cadmium telluromolybdate [P-421m], geometry: r2SCAN-rVV10
functional: evGW0
calculated E_g^dir: 5.33 eV
experimental value: band gap = 3.59 eV (tetragonal)

TlCaSeCl [R3m]
functional: HSE06
calculated E_g^dir: 3.44 eV
calculated E_g (with SOC): 2.94 eV
calculated spin-orbit-corrected direct band-gap energy: 3.28 eV

C14H14Cl2N4Zn [P21]
functional: r2SCAN+rVV10
calculated E_g^dir: 4.46 eV

C14H10CuN6O4 [Cc]
functional: HSE06
calculated E_g^dir: 3.91 eV

Li4VN3 [Ibca]
functional: r²SCAN
calculated E_g^dir: 2.39 eV

Li4Ca3Cr2N6 [C2/m]
functional: HSE06
calculated E_g^dir: 1.24 eV

LiBeAlSi3As6 [P21]
functional: HSE06
calculated E_g^dir: 1.67 eV
calculated E_g (with SOC): 1.60 eV

BaCaCdSe3 [Cmcm]
functional: HSE06
calculated E_g^dir: 2.74 eV
calculated E_g (with SOC): 2.62 eV
calculated spin-orbit-corrected direct band-gap energy: 2.62 eV